Computed values

Li$_2$TeF$_6$ (P$\bar{3}$1m), P-31m order with 67% unlike pairs | DFT-PBEsol | volume per atom: 11.7 Å³ per atom
ScY$_3$ (P$\bar{6}$m2) | DFT-r2SCAN | ΔH$_f$: 0.04 eV atom⁻¹
BiOF (R$\bar{3}$m) | DFT-r2SCAN (remark: without LO-TO splitting) | highest phonon wavenumber at q = 0 (without LO–TO splitting): 496 cm-1
NbNa$_3$S$_2$Se$_2$ (Fmm2) | PET-OMAD-S (machine-learned potential) (remark: without LO-TO splitting) | highest phonon wavenumber at q = 0 (without LO–TO splitting): 427 cm-1
VInCsBr$_6$ (P312) | r2SCAN+U+rVV10 | V$_{zz}$(Br): -21.0 ×10²¹ V/m² | bromine electric field gradient (EFG) asymmetry parameter: 0.91 | absolute value of the nuclear quadrupole coupling constant of bromine: 156 MHz | highest-frequency Br NQR line: 88.3 MHz
AuRh$_2$Ba$_6$ (C2/m) | DFT-r2SCAN | V$_{zz}$(Rh): 2.28 ×10²¹ V/m² | rhodium electric field gradient (EFG) asymmetry parameter: 0.13
Ga$_2$RuMg (Cmcm) | DFT-r2SCAN | V$_{zz}$(Mg): -2.57 ×10²¹ V/m² | magnesium electric field gradient (EFG) asymmetry parameter: 0.63 | absolute value of the nuclear quadrupole coupling constant of magnesium: 12.4 MHz | highest-frequency Mg NQR line: 3.47 MHz | V$_{zz}$(Ru): 1.84 ×10²¹ V/m² | ruthenium electric field gradient (EFG) asymmetry parameter: 0.47
Li2In2SiSe6 (Cc), Cr on Li's site, site 4a at 0 0.1 0 | DFT-HSE06 | donor level (+1/0) above E$_v$: 1.85 eV | donor ionization energy (+1/0): 0.60 eV
Pt$_4$SrSi$_4$ (I422) | DFT-r2SCAN | crystal density: 9.97 g/cc
Ga$_2$SbP (I$\bar{4}$2d), interstitial P, in the growth that favours it most | r2SCAN with HSE06 band edges | ΔH$_f$ (E$_F$ = E$_{VBM}$ + E$_g$/2): 3.05 eV
Sn$_3$SbAs$_4$ (Cmmm) | DFT-r2SCAN | ΔH$_f$: -0.01 eV atom⁻¹
double perovskite NdSr$_2$SbO$_6$ | DFT-r2SCAN | frequency of the strongest IR mode: 354 cm-1 | absolute infrared intensity of the most intense band: 976 km/mol | total IR intensity: 7950 km/mol | maximum polar LO phonon wavenumber: 693 cm-1